At the r²SCAN level, Sr4Mg3Zn (space group P4/mmm) shows a unit cell volume (8 atoms) of 279.2 Å³ and a volume per atom of 34.90 Å³.
At the MS2 level, LiNbS3 (space group R3c) shows a unit cell volume (hexagonal axes) of 579.0 Å³, a number of formula units Z of 6 and a volume per atom of 19.30 Å³.